Simulation summary

compound, symmetry, system, functional, result
SnGa2Rh5Ca2, P4/mbm, -, r2SCAN meta-GGA, Ga quadrupolar coupling magnitude 3.46 MHz; max. NQR freq. (Ga) 1.76 MHz; electric field gradient Vzz at Sn 10.8 ×10²¹ V/m²; Sn-site field-gradient asymmetry parameter 0.00
Ga4Rh3NiCa2, P-4m2, -, r2SCAN meta-GGA, DOS(EF) 0.37 per eV per atom
BiCdO2I, P4mm, (001) surface, r2SCAN+D4, surface energy γ 0.47 J/m^2
Zn5Cu4Ta, P4/mmm, -, r2SCAN meta-GGA, DOS(EF) 0.26 per eV per atom